crystal & symmetry & method & elastic stiffness coefficient c44 [GPa] & ν_VRH & longitudinal sound velocity v_l (polycrystalline) [km s⁻¹] & aggregate shear-wave velocity V_S [km s⁻¹] & Debye temperature derived from elastic moduli [K] \\
\hline
hexagonal Al3 Cu1 Sn2 Zr3 & P6̄2m & PBEsol & 85.54 & 0.272 & 5.474 & 3.064 & 382.9 \\